crystal & theory & remark & phonon entropy at 300 K [k_B per atom] & vibrational zero-point energy [meV atom⁻¹] \\
\hline
amorphous Si75H20C5 at 2.280 g/cm³ & r2SCAN+rVV10 & a learned potential made the glass; the alloy has partly unmixed & 2.09 & 101 \\
amorphous zinc indium gallium silicon oxide (Zn$_{0.46}$In$_{0.2}$Ga$_{0.17}$Si$_{0.17}$O$_{1.355}$) & r2SCAN+rVV10 & a learned potential made the glass & 2.50 & 70.3 \\